DFT results

formula  symmetry  functional  remark  net magnetic moment [μB per formula unit]
TiSc3As4  R-3m  r2SCAN meta-GGA  the magnetic order is undecided  0.00
dilanthanum trisulfide (La2S3)  Pnma  r2SCAN+D4  -  0.00
FeMn4Li3O8  P-1  PBE+U  another spin order may be lower  3.57
RuSr4O6  R-3c  r2SCAN meta-GGA  -  0.00
petříčekite (copper diselenide)  -  r2SCAN meta-GGA  -  0.00
ScSbTe3  R3m  r2SCAN+rVV10  -  0.00
V6NiPd  Pm-3  r2SCAN meta-GGA  -  0.00
Ni2Tb3B2N3  I4/mmm  r2SCAN meta-GGA  4f moments left out  0.00